- CdI2-type VCl2: SCAN ΔH_f -1.78 eV/atom [measured: formation enthalpy = -110 kcal/mol (CdI2 type, 298 K)]
- K2AcScTe4 (space group P2/m): r2SCAN+rVV10 ΔH_f -1.57 eV/atom